First-principles data

Sc4Ag2ZnGa(11-20) surface (#166), 7.1 Å thick; DFT-LDA (remark: doubtful: it includes the strain energy of another functional's geometry); surface energy σ: 1.4 J m-2
MgTe(111) surface (#136); r2SCAN meta-GGA; surface energy σ: 0.4 J m-2
Ti2In2N(10-11) surface (#166), 10.8 Å thick; vdW-DF2 (remark: doubtful: it includes the strain energy of another functional's geometry); surface energy σ: 1.1 J m-2
KLiSe(001) surface (#129); r2SCAN meta-GGA; surface energy σ: 0.2 J m-2
BaLaCuS3(001) surface (#62), Ba-terminated, with S beneath; r2SCAN meta-GGA; surface energy σ: 0.7 J m-2
MgBeGeSiN4(010) surface (#7); r2SCAN meta-GGA; surface energy σ: 2.0 J m-2
Ti3PdAl2(100) surface (#65), 9.5 Å thick; r2SCAN meta-GGA; surface energy σ: 1.9 J m-2
Ag4Al3(101) surface (#139), 8.5 Å thick; DFT (PBEsol); surface energy σ: 1.1 J m-2
HgGa2SiAs4 (I-42m), (102) surface; r2SCAN meta-GGA; surface energy σ: 0.6 J m-2
Y3C2(11-20) surface (#166), 5.4 Å thick; AM05 (remark: doubtful: it includes the strain energy of another functional's geometry); surface energy σ: 1.6 J m-2
Ta5Mo2(0001) surface (#166), 6.5 Å thick; DFT-LDA (remark: doubtful: it includes the strain energy of another functional's geometry); surface energy σ: 3.6 J m-2
wurtzite LaN(10-10) surface; r2SCAN meta-GGA; surface energy σ: 0.8 J m-2
TiWC2(20-23) surface (#194); r2SCAN meta-GGA; surface energy σ: 2.9 J m-2
EuCd2Sb2(0001) surface (#164), 22.3 Å thick; HSE06 hybrid DFT (remark: doubtful: it includes the strain energy of another functional's geometry); surface energy σ: 0.4 J m-2
Pt4NiGa(010) surface (#65), 11.1 Å thick; BLYP (remark: doubtful: it includes the strain energy of another functional's geometry); surface energy σ: 1.1 J m-2
Ti3ZnN(130) surface (#63); r2SCAN+rVV10; surface energy σ: 2.3 J m-2